Task: estimate the DFT (r2SCAN) result for VTi5C3 (C2/m).
Answer: conventional cell volume 929.5 Å³ and number of atoms in the cell 72

Task: estimate the DFT (r2SCAN) result for GeSi4 (Imma).
Answer: conventional cell volume 411.9 Å³, number of formula units Z 4 and volume per atom 20.60 Å³

Q: What does DFT (r2SCAN) give for TaFePb2O6 (P4/mmm) (remark: not the ground state; doubtful)?
A: The conventional cell volume (10 atoms) is 128.5 Å³.

Task: estimate the DFT (r2SCAN) result for ZnAgSc4 (P4/mmm).
Answer: conventional cell volume (6 atoms) 128.3 Å³

Q: What does EAM (force field) give for AlMoWTi (F-43m)?
A: The conventional cell volume is 271.4 Å³ and the number of formula units Z is 4.

Task: estimate the r²SCAN+rVV10 result for Bi3Cd4Cs (P4/mmm).
Answer: conventional cell volume (Z = 1) 265.1 Å³ and volume per atom 33.14 Å³

Task: estimate the DFT (PBEsol) result for CuCo (P-6m2).
Answer: conventional cell volume (Z = 1) 21.80 Å³

Task: estimate the SevenNet-l3i5 (machine-learned potential) result for CrV8 (I4/mmm).
Answer: conventional cell volume 237.0 Å³, number of atoms in the cell 18 and volume per atom 13.17 Å³